compound  space group  theory  undoped electrical conductivity over relaxation time at 600 K [×10¹⁸ per Ω m s]  undoped electrical conductivity over relaxation time at 900 K [×10¹⁸ per Ω m s]
BaSrAs<sub>2</sub>  P-62m, No. 189  HSE06 with spin–orbit coupling  0.0017  0.052